Simulation summary

cubic La$_{3}$In$_{2}$Ga$_{3}$O$_{12}$ (space group Ia-3d, No. 230) was studied in TASK, where its theoretical E$_{g}$ equals 4.61 eV.
trigonal BiAlSbO$_{6}$ (space group P-31c, No. 163) was studied in DFT (r2SCAN), where its shear modulus equals 89.5 GPa, its Young's modulus (Y) equals 227 GPa, its Poisson ratio (ν) equals 0.27, its ρ equals 7.04 g/cc, its bulk modulus under hydrostatic loading equals 160 GPa and its universal elastic anisotropy index equals 0.32.
The 193Ir Mössbauer spectrum of CoIr (space group Pmmn) was studied in DFT (r2SCAN), where its Ir Mössbauer isomer shift with respect to iridium metal equals 0.70 mm/s.
Within DFT (r2SCAN), hexagonal MgMo$_{4}$AlC$_{2}$ (space group P-6m2, No. 187) is found to have a ρ(300 K) of 19.6 micro-ohm cm.
tau-Co$_{21}$Al$_{2}$B$_{6}$ was studied in DFT (r2SCAN), where its electric field gradient (EFG) V$_{zz}$ at aluminum nuclei equals 0.00 ×10²¹ V/m², its electric field gradient (EFG) V$_{zz}$ at boron nuclei equals 0.34 ×10²¹ V/m², its EFG asymmetry parameter η at the B site equals 0.00, its magnitude of C$_{Q}$(B) equals 0.333 MHz and its highest ν$_{NQR}$(B) equals 0.166 MHz.
Within r²SCAN with HSE06 band edges, P on S's site in La3ONS2 (space group C2/m) (site 4i at 0.37 0 0.52, in the growth that favours it most) (remark: further charges may be stable) is found to have a defect formation energy at the valence band maximum (q = -1) of 2.55 eV.
Within DFT (r2SCAN), Cu3Si (space group I4/mmm) is found to have a Cu 3d partial density of states at the Fermi level per eV per Cu atom of 0.11 and a Si 3p partial density of states at the Fermi level per eV per Si atom of 0.45.
Within r²SCAN+rVV10, melt-quenched amorphous Si$_{24}$Al$_{8.4}$La$_{5.7}$O$_{47}$N$_{14.8}$ (remark: a learned potential made the glass) is found to have a mass density of 3.371 g/cc, a Young's modulus (Y) of 106.212 GPa, an average cation CN of 4.485, a mean bond distance of 1.907 angstrom and a ΔE$_{form}$ of -2.646 eV per atom.
Within r²SCAN+rVV10, tetragonal LaYAg$_{2}$Sb$_{4}$ (space group P4mm, No. 99) is found to have a CIELAB lightness L* of 73, a CIELAB red-green coordinate a* of 0.00, a CIELAB yellow-blue coordinate b* of -2 and a C* (CIELAB color) of 2.
Within r²SCAN+rVV10, triclinic C$_{4}$H$_{6}$N$_{14}$Ni (space group P-1, No. 2) is found to have an electron effective mass at 15° from [10−1] of 9.9 m_e and an electron mass 19° off the a-axis of 21 m_e.
Within DFT (r2SCAN), the Mössbauer signal from 193Ir nuclei in tetragonal Mg$_{5}$Rh$_{2}$Ir (space group I4/mmm, No. 139) is found to have an Ir Mössbauer isomer shift with respect to iridium metal of -0.21 mm/s.
Within DFT (r2SCAN), hexagonal YbHgPb (space group P6$_{3}$/mmc, No. 194) is found to have a Bader volume averaged over Yb sites of 19.3 Å3, a Bader volume averaged over Hg sites of 29.4 Å3 and a Bader volume averaged over Pb sites of 31.9 Å3.
Within r²SCAN+rVV10, a (001) slab of orthorhombic (H$_{3}$O)CdCl$_{3}$ (space group Pnma, No. 62) (outermost layer H, subsurface O) is found to have an outward shift δz of outer H atoms with respect to mid-slab of -1.25 angstrom.
Within DFT (r2SCAN), Zr10CrSb5 (space group I422) is found to have a D(E$_{F}$) of 0.68 per eV per atom.
Within r²SCAN+rVV10, tetragonal Sn$_{3}$PSe$_{2}$ (space group I4/mmm, No. 139) is found to have a Sn 5s partial density of states at the Fermi level per eV per Sn atom of 0.16, a Sn 5p partial density of states at the Fermi level per eV per Sn atom of 0.17, a P 3p partial density of states at the Fermi level per eV per P atom of 0.50 and a Se 4p partial density of states at the Fermi level per eV per Se atom of 0.22.
Within r²SCAN+rVV10 shifted to the HSE06 gap, cubic Rb$_{2}$LiSbBr$_{6}$ (space group Fm-3m, No. 225) is found to have a refractive index in the long-wavelength limit of 2.03, an optical dielectric constant of 4.12, an optical constant n at 589 nm of 2.15, an Abbe number of 11, a direct optical absorption onset E$_{onset}$ at 1 μm⁻¹ of 3.49 eV and a theoretical E$_{onset}$ − E$_{g}$ of 0.52 eV.